Computed values

According to DFT (r2SCAN), cubic Ga7AlAs8 [F-43m, No. 216] has a rms displacement along one axis (Al, 0 K) of 5.1 pm, a rms displacement along one axis (Al, 300 K) of 8.9 pm, a rms displacement along one axis (Ga, 0 K) of 4.3 pm, a rms displacement along one axis (Ga, 300 K) of 9.0 pm, a rms displacement along one axis (As, 0 K) of 4.0 pm and a rms displacement along one axis (As, 300 K) of 8.3 pm.